{"formula": "PdSnTe", "sg": "P213", "xc": "r2SCAN+rVV10", "magnetic moment [μB per formula unit]": 0.00}
{"formula": "Li2CoMn3O8", "sg": "R3m", "xc": "HSEsol", "magnetic moment [μB per formula unit]": 6.00}